SrNd2O4 [Cmcm, no. 63] by DFT-PBEsol (remark: 4f moments left out) → magnetic moment 0.00 μB per formula unit
Sn2Nb2O5 [P2_1, no. 4] by r2SCAN+rVV10 → magnetic moment 0.00 μB per formula unit
HfTiAl [P-3m1, no. 164] by DFT-r2SCAN → magnetic moment 0.8 μB per formula unit
La3Cu2O7 [Cmcm] by r2SCAN+U → magnetic moment 0.00 μB per formula unit
(NH4)6Tl3Mg8RuF27 [R-3] by DFT-HSE06 → magnetic moment 0.00 μB per formula unit
NaLi2TlCl6 [C2/m, no. 12] by r2SCAN+rVV10 → magnetic moment 0.00 μB per formula unit
Sr3NbO6 [P2_1/c, no. 14] by DFT-r2SCAN → magnetic moment 1.0 μB per formula unit
LaNi2Si5 [P4mm] by DFT-r2SCAN → magnetic moment 0.00 μB per formula unit